Simulation summary

## MnO3Zr in R-3, no. 148
rigid-ion Morse (force field) results
unit cell volume (hexagonal axes): 380.7 Å³
number of atoms in the cell: 30

## Fe4Ni5Pd in Pmmm, no. 47
BEEF-vdW results
unit cell volume (Z = 1): 119.4 Å³

## ordered Cs0.25Rb0.25K0.5NaSe in I4mm, no. 107
vdW-DF3-opt2 results
unit cell volume (24 atoms): 725.7 Å³

## AlMg in P2/m, no. 10
DFT (LDA) results
unit cell volume (6 atoms): 113.4 Å³